Simulation summary

[r2SCAN+U] NaCaCoF6 in P-31c: cell volume V (Z = 2) = 240.7 Å³, volume per atom = 13.37 Å³
[r²SCAN] Ba2Bi2O5 in P-3: unit cell volume = 1604 Å³, number of atoms in the cell = 54, volume per atom = 29.71 Å³
[SevenNet-0+D3(BJ) (machine-learned potential)] Sc2GeSiO7 in Cm: unit-cell volume = 266.3 Å³, number of atoms in the cell = 22, volume per atom = 12.11 Å³
[rigid-ion Morse (force field)] SrCaCo2O4 in I4/mmm (remark: doubtful: it relaxed to a cell whose proportions differ from the given one's by over 8%): volume of the conventional unit cell (16 atoms) = 210.2 Å³
[PET-OMat-S (machine-learned potential)] TiCoAl2 in P4/mmm: conventional cell volume (4 atoms) = 55.51 Å³
[HSEsol] MgBeSiC2 in P3m1: conventional cell volume (Z = 1) = 46.60 Å³
[PET-MAD-S 1.6 (machine-learned potential)] YPdGeSi in Cmcm: volume of the conventional unit cell (16 atoms) = 296.6 Å³, volume per atom = 18.54 Å³
[PET-OMat-S (machine-learned potential)] RbMg4P2Sb in P4/mmm: cell volume = 218.7 Å³, number of atoms in the cell = 8
[PET-OMAD-S (machine-learned potential)] SrIn2P2 in R-3m: unit cell volume (hexagonal axes, Z = 3) = 385.9 Å³, volume per atom = 25.73 Å³
[r2SCAN+rVV10] LiNb2Se4 in R-3m: unit cell volume (hexagonal axes, 21 atoms) = 418.3 Å³, volume per atom = 19.92 Å³
[r²SCAN] LaThZn in Ima2: unit cell volume (12 atoms) = 330.5 Å³
[HSE06] Nb3Mo4Cu in I4/mmm: conventional cell volume (Z = 2) = 254.7 Å³
[PBEsol] FeCo4AgGa2 in P4/mmm: cell volume V (8 atoms) = 94.63 Å³
[PET-MAD-S 1.6 (machine-learned potential)] HfTiZr2S8 in C2/m: unit cell volume = 544.0 Å³, number of formula units Z = 2
[GFN1-xTB (tight binding)] GaAl2P2As in P3m1: cell volume V (12 atoms) = 263.2 Å³
[r²SCAN] Pt2Al3 in P-3m1: unit cell volume (Z = 1) = 79.70 Å³, volume per atom = 15.94 Å³
[LDA] Mg in Im-3m: unit cell volume = 42.79 Å³, number of atoms in the cell = 2
[HSE06] In5P2AsSb2 in R3m: conventional cell volume (hexagonal axes, 30 atoms) = 895.4 Å³
[PBEsol] Pb4SSe3 in C2/m: unit cell volume = 443.5 Å³, number of formula units Z = 2
[r²SCAN] La2MnN3 in Immm: unit cell volume = 183.0 Å³, number of atoms in the cell = 12
[PBE] Cd2SnSiN4 in Pc: unit cell volume = 224.8 Å³, number of formula units Z = 2, volume per atom = 14.05 Å³
[r²SCAN] CaBe2Ge2 in P4/nmm: conventional cell volume = 158.5 Å³, number of formula units Z = 2
[r²SCAN] TmYAg2Se4 in Cmm2: unit cell volume (16 atoms) = 386.2 Å³
[r2SCAN+rVV10] Sr3Th2PaP6 in C2/m: unit cell volume (24 atoms) = 638.2 Å³